First-principles data

crystal	symmetry	method	remark	total spin moment per formula unit [μB]
Sr-Ag-Al compound Sr2Ag3Al	Cm, monoclinic	r2SCAN	-	0.00
strontium copper technetium oxide (Sr2Cu2Tc2O7)	P1, triclinic	r²SCAN+U	-	0.00
iron fluoride (FeF3)	R32, rhombohedral	r²SCAN+U	-	1.0
vanadium sulfide (VS2)	P-6m2, hexagonal	r²SCAN+D3(BJ)	other calculations of this phase find no net moment	0.97
Pt2Zr2MoWS12	C2, monoclinic	HSE06	another spin order may be lower	2.00
yttrium aluminum telluride (YAlTe3)	Cmc21, orthorhombic	HSE06+D3	-	0.00
manganese zirconium chloride (MnZr2Cl6)	C2/m, monoclinic	r²SCAN+U	-	0.00
Eu-Mo-Fe compound EuMo2Fe10	Immm, orthorhombic	PBE+U	another spin order may be lower	11.39
calcium palladium thorium fluoride (Ca8Pd7ThF48)	R-3, rhombohedral	HSE06	-	0.00
antiperovskite La3InN	Pm-3m, cubic	r²SCAN+rVV10	-	0.00
thallium lead copper fluoride (Tl2PbCuF6)	P-1, triclinic	r2SCAN	-	0.00
tantalum phosphide (TaP)	P63/mmc, hexagonal	r2SCAN	-	0.00